Computed values

Compound, Space group, Functional, Result
GaTi7N2, Fm-3m, DFT (r2SCAN), energy above hull 71 meV/atom; cohesive energy 5.47 eV/atom; states at Fermi level 0.74 per eV per atom; unenhanced Sommerfeld coefficient 17.4 mJ/(mol K²); density 5.11 g/cm³
MgCr7S12O48, P1, r2SCAN+U, energy above hull 8 meV/atom; states at Fermi level 0.22 per eV per atom; unenhanced Sommerfeld coefficient 34.7 mJ/(mol K²); density 3.02 g/cm³